{"compound": "Pd7SnAs2Te2", "space_group": "I4/mmm", "method": "DFT (r2SCAN)", "energy above the ground-state hull [meV atom⁻¹]": 21, "cohesive energy [eV atom⁻¹]": 3.93, "DOS(E_F) [per eV per atom]": 0.32, "γ_bare [mJ/(mol K²)]": 9.0, "calculated density [g/cm³]": 9.08, "formation energy per atom including spin-orbit coupling [eV atom⁻¹]": -0.400}
{"compound": "AgCuGeHgSe4", "space_group": "I-4", "method": "r2SCAN+rVV10", "constant-volume heat capacity (Cv, 50 K) [J/(mol K)]": 86.4, "constant-volume heat capacity (Cv, 100 K) [J/(mol K)]": 144.8, "constant-volume heat capacity (Cv, 200 K) [J/(mol K)]": 181.6, "constant-volume heat capacity (Cv, 298 K) [J/(mol K)]": 191.2, "constant-volume heat capacity (Cv, 600 K) [J/(mol K)]": 197.6, "constant-volume heat capacity (Cv, 1000 K) [J/(mol K)]": 198.4}
{"compound": "CuRh3Y2", "space_group": "R-3m", "method": "DFT (r2SCAN)", "energy above the ground-state hull [meV atom⁻¹]": 24, "cohesive energy [eV atom⁻¹]": 5.40, "DOS(E_F) [per eV per atom]": 0.76, "γ_bare [mJ/(mol K²)]": 10.68, "calculated density [g/cm³]": 8.85}
{"compound": "As2BaFeRh", "space_group": "I-4m2", "method": "DFT (r2SCAN)", "energy above the ground-state hull [meV atom⁻¹]": 39, "cohesive energy [eV atom⁻¹]": 4.35, "DOS(E_F) [per eV per atom]": 0.72, "γ_bare [mJ/(mol K²)]": 8.50, "calculated density [g/cm³]": 6.91}
{"compound": "La4Ru3", "space_group": "C2/m", "method": "DFT (r2SCAN)", "energy above the ground-state hull [meV atom⁻¹]": 40, "cohesive energy [eV atom⁻¹]": 5.18, "DOS(E_F) [per eV per atom]": 0.53, "γ_bare [mJ/(mol K²)]": 8.82, "calculated density [g/cm³]": 8.25}
{"compound": "MoRhP2", "space_group": "P63/mmc", "method": "DFT (r2SCAN)", "energy above the ground-state hull [meV atom⁻¹]": 70, "cohesive energy [eV atom⁻¹]": 5.14, "DOS(E_F) [per eV per atom]": 0.42, "γ_bare [mJ/(mol K²)]": 3.96, "calculated density [g/cm³]": 7.49}
{"compound": "CrCuKSe3", "space_group": "P21/m", "method": "DFT (r2SCAN)", "energy above the ground-state hull [meV atom⁻¹]": 3, "cohesive energy [eV atom⁻¹]": 3.47, "DOS(E_F) [per eV per atom]": 0.27, "γ_bare [mJ/(mol K²)]": 3.84, "calculated density [g/cm³]": 4.67}
{"compound": "CrMo5W6", "space_group": "P-1", "method": "DFT (r2SCAN)", "energy above the ground-state hull [meV atom⁻¹]": 57, "cohesive energy [eV atom⁻¹]": 6.57, "DOS(E_F) [per eV per atom]": 0.49, "γ_bare [mJ/(mol K²)]": 13.9, "calculated density [g/cm³]": 14.62, "formation energy per atom including spin-orbit coupling [eV atom⁻¹]": 0.058}
{"compound": "InNY3", "space_group": "P63/mmc", "method": "DFT (r2SCAN)", "energy above the ground-state hull [meV atom⁻¹]": 77, "cohesive energy [eV atom⁻¹]": 5.01, "DOS(E_F) [per eV per atom]": 0.31, "γ_bare [mJ/(mol K²)]": 3.70, "calculated density [g/cm³]": 5.71}
{"compound": "CaCu5-type LaNi5", "space_group": "P6/mmm", "method": "PBEsol+DMFT", "electronic specific-heat coefficient γ [mJ/(mol K²)]": 40.740, "expt.": "Sommerfeld coefficient = 36.48 mJ/(mol K²) (from data at 1-5 K, heat capacity)"}
{"compound": "GeInY3", "space_group": "Fmm2", "method": "DFT (r2SCAN)", "energy above the ground-state hull [meV atom⁻¹]": 6, "cohesive energy [eV atom⁻¹]": 4.50, "DOS(E_F) [per eV per atom]": 0.60, "γ_bare [mJ/(mol K²)]": 7.05, "calculated density [g/cm³]": 5.72}
{"compound": "Ni6ZnB2", "space_group": "Immm", "method": "DFT (r2SCAN)", "energy above the ground-state hull [meV atom⁻¹]": 59, "cohesive energy [eV atom⁻¹]": 4.86, "DOS(E_F) [per eV per atom]": 0.46, "γ_bare [mJ/(mol K²)]": 9.81, "calculated density [g/cm³]": 8.50}